According to r²SCAN+SOC, ruthenium ditelluride (space group Pa-3) (remark: The undoped crystal's own electrons and holes change the coefficient by 10 μV/K or more up to 10¹⁸ per cm³ at 300 K, up to 10²⁰ at 600 K and up to 10²¹ at 900 K, and the second set's often at heavier doping and lower temperature too. Those values, of which some even have their sign reversed, hang on the gap, and on giving electrons and holes the same relaxation time. r2SCAN usually makes a gap too narrow. HSE06 gives these bands a gap of 0.72 eV) has a undoped Seebeck coefficient (300 K) of -297 μV/K, a undoped Seebeck coefficient (600 K) of -157 μV/K and a undoped Seebeck coefficient (900 K) of -119 μV/K.